{"formula": "cubic Zr6AsCl15", "sg": "#229", "xc": "r²SCAN", "E_hull [meV/atom]": 0.0, "atomisation energy per atom [eV/atom]": 4.58, "D_calc [g cm⁻³]": 3.54}
{"formula": "monoclinic TiFeBi2O6", "sg": "#6", "xc": "r2SCAN+U", "E_hull [meV/atom]": 46, "D_calc [g cm⁻³]": 7.30, "formation enthalpy with spin-orbit coupling [eV/atom]": -1.874}
{"formula": "orthorhombic K4OF2", "sg": "#55", "xc": "r²SCAN", "E_hull [meV/atom]": 32, "atomisation energy per atom [eV/atom]": 3.28, "D_calc [g cm⁻³]": 2.42}
{"formula": "Li5SbSe4", "sg": "Immm", "xc": "r²SCAN", "E_hull [meV/atom]": 58, "atomisation energy per atom [eV/atom]": 3.14, "D_calc [g cm⁻³]": 3.69, "formation enthalpy with spin-orbit coupling [eV/atom]": -1.083}
{"formula": "monoclinic (NH4)2SrFe(CN)6", "sg": "#14", "xc": "r2SCAN+rVV10", "E_hull [meV/atom]": 107, "atomisation energy per atom [eV/atom]": 4.84, "D_calc [g cm⁻³]": 1.89}
{"formula": "monoclinic Li6Mn5FeB6O18", "sg": "#6", "xc": "r2SCAN+U", "E_hull [meV/atom]": 2, "D_calc [g cm⁻³]": 3.34}
{"formula": "rhombohedral Al2CaAs2", "sg": "#166", "xc": "r²SCAN", "E_hull [meV/atom]": 34, "atomisation energy per atom [eV/atom]": 3.83, "D_calc [g cm⁻³]": 3.48}
{"formula": "triclinic C11H10Cl2N2O4", "sg": "#2", "xc": "r2SCAN+rVV10", "E_hull [meV/atom]": 280, "atomisation energy per atom [eV/atom]": 4.88, "D_calc [g cm⁻³]": 1.67}